DFT results

Task: estimate the r²SCAN result for olivine-type CaYGaO4.
Answer: strongest infrared line 328 cm-1, strongest infrared line's intensity 881 km/mol, total infrared intensity 4827 km/mol and highest polar longitudinal frequency 740 cm-1

Task: estimate the r²SCAN result for BaAl2 (#12).
Answer: mean Bader charge (Ba) 1.11 e and mean Bader charge (Al) -0.56 e

Q: What does r2SCAN+rVV10 give for a HfS2(0001)/RuSb2(110) stack?
A: The work of separation is 0.341 J/m², the shortest distance across is 3.01 Å and the interface dipole is 0.951 eV.

Task: estimate the r²SCAN result for Sr3GaIrO7 (#8).
Answer: elastic constant (C44) 79.0 GPa, elastic constant (C55) 60.4 GPa, elastic constant (C66) 65.5 GPa, elastic constant (C15) -9.9 GPa, elastic constant (C25) -0.9 GPa and elastic constant (C35) -9.5 GPa

Q: What does r²SCAN give for RbEuCr2O8 (#12)?
A: The site moments (Eu) is 5.94 μB.

Task: estimate the r²SCAN result for Ni2GaAl4 (R-3m).
Answer: mean Bader charge (Ni) -3.08 e, mean Bader charge (Ga) -0.35 e and mean Bader charge (Al) 1.63 e

Q: What does r²SCAN give for MgV5Ru6 (#71)?
A: The nearest neighbours (V–Ru) is 2.56 Å and the nearest neighbours (Mg–Ru) is 2.62 Å.

Task: estimate the r²SCAN result for LuBiO3 (#62).
Answer: electron density of states mass 0.84 m_e, effective density of conduction states at 300 K 1.9e+19 per cm³, distance to the next conduction band 0.84 eV, hole mass 1.8 m_e, hole density of states mass 1.8 m_e and effective density of valence states at 300 K 5.8e+19 per cm³

Q: What does r²SCAN give for CuGa5S8 (#111) (at 600 K)?
A: The lattice thermal conductivity within one 100 nm grain (a) is 3.0 W/(m K), the lattice thermal conductivity within one 100 nm grain (b) is 3.0 W/(m K) and the lattice thermal conductivity within one 100 nm grain (c) is 1.7 W/(m K).

Task: estimate the r²SCAN result for Sr3Cu2Si3 (#63).
Answer: mean Bader basin volume (Sr) 20.0 Å³, mean Bader basin volume (Cu) 20.8 Å³ and mean Bader basin volume (Si) 29.7 Å³

Task: estimate the r²SCAN result for MoO3 (R3c).
Answer: strongest Raman line 690 cm-1, strongest Raman line percent of area 27, strongest Raman line efficiency 4000 ×10⁻⁹ per cm per sr, total Raman efficiency 15000 ×10⁻⁹ per cm per sr and mean electronic permittivity 5.23
Experiment gives MoO3 (Pnma) an electronic permittivity of 5.7.

Q: What does r2SCAN with HSE06 band edges give for the ZnTe(001)/Ni5Ga3 interface (remark: this method failed its lab check)?
A: The electron barrier is 1.20 eV and the hole barrier is 0.76 eV.

Q: What does PBEsol give for LaCu2Si (#166)?
A: The density of states within about 0.2 eV of the Fermi level is 0.586 states/eV per atom, the mean Fermi velocity is 4.703 10⁵ m/s, the shear modulus (Hill average) is 45.99 GPa, the Young's modulus (Hill average) is 119.1 GPa, the elastic constant C11 is 193.1 GPa and the elastic constant C12 is 68.80 GPa.

Task: estimate the r2SCAN with HSE06 band edges result for F on O's site in Ba5V3O12F (P63/m) (site 12i at 0.09 0.35 0.58) (remark: further charges may be stable).
Answer: transition level above valence band (+1/0) 3.84 eV and transition level below conduction band (+1/0) 1.85 eV

Q: What does MACE-MPA-0 (machine-learned potential) give for MoRu3 (P63/mmc) (on the lattice of MoCo3) (remark: without LO-TO splitting)?
A: The highest zone-center phonon frequency is 367 cm⁻¹.

Task: estimate the r2SCAN+U result for CoPtGa2O6 (#24).
Answer: formation energy -1.50 eV per atom